Calculated properties

Task: estimate the HSE06+SOC result for valence-band holes in ordered Mg0.5Hg0.5Se (P3m1).
Answer: maximum PF/τ at 300 K with a Seebeck coefficient of at least 100 μV/K in magnitude 5.2 ×10¹⁰ W/(m K² s)